First-principles data

| crystal | symmetry | theory | result |
|---|---|---|---|
| alpha-NaAlO2 | R-3m | r2SCAN meta-GGA | unit cell volume (hexagonal axes, 12 atoms) 112.7 Å³ |
| La3IrAg | #2 | r2SCAN meta-GGA | unit cell volume (Z = 2) 295.9 Å³; volume per atom 29.59 Å³ |
| Ca2SiGeO6 | #225 | DFT (PBEsol) | cell volume 390.0 Å³; number of formula units Z 4 |
| SrYCo4O7 | #5 | PBE+U | unit-cell volume (Z = 2) 346.8 Å³ |